Computed values

monoclinic Sc6Sb3As2Se in C2/m / DFT-r2SCAN / ΔE_hull: 27 meV/atom / atomisation energy per atom: 4.74 eV per atom / DOS at EF: 0.23 per eV per atom / Sommerfeld parameter γ from the bare DOS at EF: 6.5 mJ/(mol K²) / density ρ: 5.23 g cm⁻³ / DFT+SOC formation energy: -1.397 eV per atom
HfNiCuSi2 in I-4m2 / DFT-r2SCAN / ΔE_hull: 0.0 meV/atom / atomisation energy per atom: 5.46 eV per atom / DOS at EF: 0.24 per eV per atom / Sommerfeld parameter γ from the bare DOS at EF: 2.85 mJ/(mol K²) / density ρ: 8.69 g cm⁻³ / DFT+SOC formation energy: -0.610 eV per atom
tetragonal La5Y4Mg in P4/mmm / DFT-r2SCAN / ΔE_hull: 27 meV/atom / atomisation energy per atom: 3.79 eV per atom / DOS at EF: 0.93 per eV per atom / Sommerfeld parameter γ from the bare DOS at EF: 21.9 mJ/(mol K²) / density ρ: 5.08 g cm⁻³
rhombohedral MgHfZr2 in R-3m / DFT-r2SCAN / ΔE_hull: 82 meV/atom / atomisation energy per atom: 4.81 eV per atom / DOS at EF: 1.05 per eV per atom / Sommerfeld parameter γ from the bare DOS at EF: 9.96 mJ/(mol K²) / density ρ: 6.92 g cm⁻³ / DFT+SOC formation energy: 0.054 eV per atom
Y2Sc4Ga3C3 in C2/c / DFT-r2SCAN / ΔE_hull: 75 meV/atom / atomisation energy per atom: 5.28 eV per atom / DOS at EF: 0.48 per eV per atom / Sommerfeld parameter γ from the bare DOS at EF: 13.4 mJ/(mol K²) / density ρ: 4.65 g cm⁻³
orthorhombic Sr2Pd4Al5 in Pnma / DFT-r2SCAN / ΔE_hull: 0.0 meV/atom / atomisation energy per atom: 4.22 eV per atom / DOS at EF: 0.33 per eV per atom / Sommerfeld parameter γ from the bare DOS at EF: 8.7 mJ/(mol K²) / density ρ: 5.63 g cm⁻³
tetragonal Ag2AuAsSe4 in I-4 / r2SCAN+rVV10 / ΔE_hull: 124 meV/atom / atomisation energy per atom: 3.01 eV per atom / DOS at EF: 0.015 per eV per atom / Sommerfeld parameter γ from the bare DOS at EF: 0.32 mJ/(mol K²) / density ρ: 6.54 g cm⁻³ / DFT+SOC formation energy: 0.001 eV per atom
tetragonal CuZnS2 in P-4m2 / DFT-r2SCAN / ΔE_hull: 64 meV/atom / atomisation energy per atom: 3.39 eV per atom / DOS at EF: 0.68 per eV per atom / Sommerfeld parameter γ from the bare DOS at EF: 6.44 mJ/(mol K²) / density ρ: 4.36 g cm⁻³
trigonal Rb3NaCd2F9 in P-3m1 / DFT-r2SCAN / ΔE_hull: 0.0 meV/atom / atomisation energy per atom: 3.51 eV per atom / DOS at EF: 0.21 per eV per atom / Sommerfeld parameter γ from the bare DOS at EF: 7.3 mJ/(mol K²) / density ρ: 4.50 g cm⁻³
Sr2Rh3Sn in R-3m / DFT-r2SCAN / ΔE_hull: 0.0 meV/atom / atomisation energy per atom: 4.36 eV per atom / DOS at EF: 0.55 per eV per atom / Sommerfeld parameter γ from the bare DOS at EF: 7.80 mJ/(mol K²) / density ρ: 8.11 g cm⁻³ / DFT+SOC formation energy: -0.498 eV per atom
tetragonal Ag12GaSn3 in P4/mmm / DFT-r2SCAN / ΔE_hull: 45 meV/atom / atomisation energy per atom: 2.90 eV per atom / DOS at EF: 0.29 per eV per atom / Sommerfeld parameter γ from the bare DOS at EF: 10.7 mJ/(mol K²) / density ρ: 9.72 g cm⁻³ / DFT+SOC formation energy: 0.043 eV per atom
Nb2IrB2 in P4/mbm / DFT-r2SCAN / ΔE_hull: 59 meV/atom / atomisation energy per atom: 7.22 eV per atom / DOS at EF: 0.66 per eV per atom / Sommerfeld parameter γ from the bare DOS at EF: 7.75 mJ/(mol K²) / density ρ: 11.05 g cm⁻³ / DFT+SOC formation energy: -0.743 eV per atom